Simulation summary

[hybrid DFT (HSE06)] KTaBr₆ (space group No. 216): computed energy gap = 2.72 eV